formula & symmetry & theory & result \\
\hline
LiSc2O3 & I41/amd & DFT (r2SCAN) & volume of the unit cell (48 atoms) 488.2 Å³ \\
orthorhombic GaIrHf & Pnma & DFT (r2SCAN) & volume of the unit cell (Z = 4) 203.3 Å³; volume per atom 16.94 Å³ \\